compound, space group, functional, real permittivity ε′ at 633 nm, imaginary part of the dielectric function at 633 nm
Mg8Pt6Sb, R-3, r2SCAN meta-GGA, -7.7, 15
IrGaGe2, Cmcm, r2SCAN meta-GGA, 14, 23
Mg4Bi3, I-43d, r2SCAN+rVV10, 7.3, 26
Mg4NiGa, C2/c, r2SCAN meta-GGA, -15, 22
Pd4Au5Zn2, P2/m, r2SCAN meta-GGA, -5.9, 16
LiPd3Al, Cmcm, r2SCAN meta-GGA, -9.5, 13
Ca3Ga4Ge4, C2/m, r2SCAN meta-GGA, 10, 20
Mg14GaSb, Amm2, r2SCAN meta-GGA, -31, 16
YCu2Ge2, I4/mmm, r2SCAN meta-GGA, -1.1, 16
Cr2NiIr, P4/mmm, r2SCAN meta-GGA, 16, 33
LaBiSb2, P4/mmm, r2SCAN+rVV10, -10, 23
NbPd14Ag, P4/mmm, r2SCAN meta-GGA, -13, 25
LaYCu2Bi4, P4mm, r2SCAN+rVV10, 5.7, 20
Co3Ge, Fm-3m, r2SCAN meta-GGA, 3.5, 29
BaMg2InSi, I4mm, r2SCAN meta-GGA, 2.0, 20
ScCoNiSi2, I-4m2, r2SCAN meta-GGA, -1.7, 11